chalcopyrite cadmium germanium phosphide in I-42d by r2SCAN -> unit-cell volume (Z = 4) 359.5 Å³
TiWN2 in P4/mmm by PBE -> unit-cell volume (4 atoms) 39.64 Å³, volume per atom 9.911 Å³
AuHgAs in Imma by r2SCAN+rVV10 -> unit-cell volume 269.4 Å³, number of atoms in the cell 12, volume per atom 22.45 Å³
Sc2SnSe2S2 in Cm by SOGGA -> unit-cell volume 333.1 Å³, number of atoms in the cell 14
Zr6CoGa2 in P-62m by SevenNet-0 (machine-learned potential) -> unit-cell volume 180.6 Å³, number of formula units Z 1
Ge5Sn3 in P3m1 by PET-OMat-S (machine-learned potential) -> unit-cell volume 228.3 Å³, number of formula units Z 1
PdRuF6 in R-3 by r2SCAN -> unit-cell volume (hexagonal axes) 310.9 Å³, number of formula units Z 3
LiTlCl3 in Fm-3m by PBEsol -> unit-cell volume (Z = 8) 1292 Å³
YRuIn5 in P4/mmm by MS1 -> unit-cell volume (7 atoms) 159.0 Å³
Mg3Pd4Zn2 in P-3m1 by r2SCAN+SOC -> unit-cell volume 136.8 Å³, number of formula units Z 1
CoAg7 in Fm-3m by PET-OMat-S (machine-learned potential) (remark: not the ground state) -> unit-cell volume (Z = 4) 545.9 Å³
indium disilicate (In2Si2O7) in C2/m by PW91 -> unit-cell volume (Z = 2) 273.7 Å³
Cu7Mn11O24 in C2/m by r2SCAN+U -> unit-cell volume (84 atoms) 873.6 Å³, volume per atom 10.40 Å³
HfVW2Si4 in Pmm2 by PBE -> unit-cell volume 122.3 Å³, number of formula units Z 1, volume per atom 15.29 Å³
Ag2In2GeSe6 in Cc by r2SCAN+D3 -> unit-cell volume 1148 Å³, number of formula units Z 4
CsCaCO3F in P-6m2 by SCAN+rVV10 -> unit-cell volume 111.2 Å³, number of atoms in the cell 7, volume per atom 15.88 Å³